Within r²SCAN, U₃BiTl₂O₁₂ (R3̄m, rhombohedral) is found to have a U–O nearest-neighbor distance of 2.00 Å, a Bi–O nearest-neighbor distance of 2.23 Å and a Tl–O nearest-neighbor distance of 2.98 Å.
Pb₃Pd₂RhY₂Yb (Amm2, orthorhombic) was studied in r²SCAN, where its Rh–Pb nearest-neighbor distance equals 2.81 Å, its Pd–Pb nearest-neighbor distance equals 2.89 Å, its Y–Pd nearest-neighbor distance equals 3.03 Å and its Yb–Pd nearest-neighbor distance equals 3.08 Å.
Within r²SCAN, CuPd₄Sr₂As₃ (P4̄m2, tetragonal) is found to have a Pd–As nearest-neighbor distance of 2.49 Å, a Pd–Cu nearest-neighbor distance of 2.50 Å and a Sr–Cu nearest-neighbor distance of 3.31 Å.
orthorhombic perovskite PuBaO₃ was studied in r²SCAN+U, where its Pu–O nearest-neighbor distance equals 2.23 Å and its Ba–O nearest-neighbor distance equals 2.73 Å.